Computed values

When BeZnSe2 (R3m, rhombohedral) is calculated with HSE06+BSE, the real part of the complex refractive index at 589 nm with excitonic effects is 2.738.